Computed values

crystal & symmetry & method & remark & result \\
\hline
VMoCu$_{10}$ & C2/m & LDA & another spin order may be lower & net moment per formula unit 1.77 μB \\
FeNi$_{5}$ & Cmmm & PBEsol & - & magnetic moment 5.79 μB/formula unit \\
LiIrF$_{4}$ & P2$_{1}$2$_{1}$2 & r2SCAN+U & - & magnetic moment 0.00 μB per formula unit \\
BaCr$_{2}$H$_{6}$ & Cmmm & r2SCAN & - & net magnetic moment 0.00 μB per formula unit \\
IrH$_{2}$Cl$_{6}$ & C2/c & r2SCAN+rVV10 & - & magnetic moment 0.00 μB per formula unit \\
Co$_{3}$Ge$_{2}$S$_{2}$ & R$\bar{3}$m & WC & - & M$_{tot}$ per f.u. 0.34 Bohr magnetons \\
Hf$_{3}$O$_{3}$N$_{2}$ & Cmcm & HSE06 & - & magnetic moment 0.00 μB per formula unit \\
Sr$_{3}$ScAlP$_{4}$ & C2 & r2SCAN & - & total spin moment per formula unit 0.00 μB \\
AcNiGe$_{2}$Si & I4mm & r2SCAN & - & net magnetic moment 0.00 μB per formula unit \\
Mo$_{6}$RuCo & Pm$\bar{3}$ & optPBE-vdW & another spin order may be lower & total magnetic moment per formula unit 1.35 μB \\
CrZn$_{12}$ & Im$\bar{3}$ & r2SCAN & not the ground state & magnetic moment per formula unit 3.45 μB \\
CrNi6As & Fm-3m & PBE & - & magnetic moment 2.66 μB/formula unit \\
Sc2Ta2Ni2Pt3 & I4/mmm & r2SCAN & - & net moment per formula unit 0.00 μB \\
CoCu$_{2}$SiSe$_{4}$ & I$\bar{4}$2m & r2SCAN & not the ground state & net moment 3.00 μB/formula unit \\
Ni$_{4}$GaGe & Pmc2$_{1}$ & r2SCAN+rVV10 & - & net moment 0.00 μB/formula unit \\
MnGa$_{4}$ & Im$\bar{3}$m & r2SCAN+rVV10 & not the ground state & total spin moment 0.86 μB per formula unit \\
Ni$_{2}$HfZrS$_{6}$ & Fdd2 & r2SCAN+rVV10 & - & total magnetic moment 0.00 μB/formula unit \\
CaH(NH2) & P212121 & r2SCAN & - & net moment per formula unit 0.00 μB \\
Ni$_{3}$Fe$_{3}$O$_{8}$ & R$\bar{3}$m & r2SCAN & - & total spin moment 0.00 μB per formula unit \\
YbCrPoO$_{6}$ & P$\bar{3}$1c & r2SCAN & - & net moment per formula unit 0.00 μB \\
Nb5S8 & C2/m & r2SCAN+rVV10 & - & magnetic moment 0.00 μB per formula unit \\
Mn$_{4}$AuAlC$_{2}$ & P$\bar{6}$m2 & r2SCAN & - & net moment per formula unit 0.00 μB \\
alpha-MnSO$_{4}$ & - & revPBE+D3 & D3 may have made this false; in its own antiferromagnetic order & net magnetic moment 0.00 μB per formula unit \\
MgIn$_{4}$Se$_{7}$ & P2$_{1}$ & HSEsol & - & magnetic moment 0.00 μB per formula unit \\
PbC$_{2}$O$_{4}$ & C2/c & r2SCAN+rVV10 & - & magnetic moment per formula unit 0.00 μB \\
TlPbY$_{15}$Ni$_{15}$O$_{56}$ & C2 & r2SCAN+U & - & total spin moment 0.00 μB per formula unit \\
IrPd20AgGe8Te6 & Cm & r2SCAN & - & net moment per formula unit 0.00 μB \\
NbNI & P4/nmm & r2SCAN+rVV10 & - & M$_{tot}$ per f.u. 0.00 Bohr magnetons \\
Cs$_{4}$ZnSnBi$_{2}$Te$_{2}$ & Pccm & HSE06 & - & net moment per formula unit 0.00 μB \\
NO3Cl & P21/m & vdW-DF3-opt2 & - & total spin moment per formula unit 0.00 μB \\
NiAu$_{2}$ & C2/m & r2SCAN & another spin order may be lower & magnetic moment 0.57 μB/formula unit \\
Co$_{2}$N$_{3}$ & P$\bar{3}$m1 & PBE & another spin order may be lower & total spin moment per formula unit 0.75 μB \\